Task: estimate the r2SCAN meta-GGA result for ordered Zn0.6Cd0.2Hg0.2Se0.2Te0.8 (Pm) (uniaxially strained by -3% along [010]).
Answer: maximum first-shell bond length around mercury 2.805 angstrom and mean ε_trans 0.925 %